[r2SCAN+rVV10] AgI₂Cl in Cmc2₁: density = 5.01 g/cm³, cohesive energy = 2.11 eV/atom